HSE03 run on barium monoferrite (BaFe₂S₄) finished: unit cell volume (Z = 2) = 339.1 Å³, volume per atom = 24.22 Å³
PET-OMat-S (machine-learned potential) run on TaNb₂C₃ in P-6m2 finished: unit cell volume = 70.23 Å³, number of formula units Z = 1
r2SCAN run on SnGePb in P3m1 finished: unit cell volume = 394.5 Å³, number of formula units Z = 4
PBEsol run on Sc4FeCo3 in I4/mmm finished: unit cell volume = 231.1 Å³, number of formula units Z = 2